Simulation summary

According to r²SCAN+rVV10, C13H9AgN4O3 (Cc) has an elastic constant (C11) of 41.6 GPa, an elastic constant (C12) of 10.8 GPa, an elastic constant (C13) of 20.4 GPa, an elastic constant (C22) of 35.9 GPa, an elastic constant (C23) of 6.7 GPa and an elastic constant (C33) of 23.4 GPa. According to HSE06, LaCaAsS (R3m) has a calculated band gap of 1.2 eV. At the r2SCAN level, Cu2Bi3Sb3O14 (R-3m) shows a magnetisation of 0.083 T and a spin polarisation at Fermi level of -100 %. At the r²SCAN+U+rVV10 level, Fe2EuCl8 (P2/c) shows a distance to the next valence band of its spin of 0.00 eV. At the r2SCAN level, BaPuV2O8 (C2/m) shows an effective density of valence states at 300 K of 7.9e+20 per cm³, a distance to the next valence band of its spin of 0.17 eV and a distance to the valence top of the other spin of 1.25 eV. According to r²SCAN+U, CaBiNiO5 (P21/c) has an energy above hull of 156 meV/atom, a density of 5.34 g/cm³ and a formation energy with spin-orbit coupling of -1.443 eV/atom. At the r²SCAN+rVV10 with HSE06 band edges level, a Ru(10-10)/Ag2ZnSiS4(010) stack (remark: this method failed a lab check: a barrier's change between two metals on one substrate) shows an electron barrier of 1.54 eV and a hole barrier of 1.44 eV. At the r2SCAN level, AuPtScY (P4mm) shows a reflectance (450 nm) of 23 %, a reflectance (550 nm) of 42 %, a reflectance (633 nm) of 52 % and a reflectance (650 nm) of 55 %.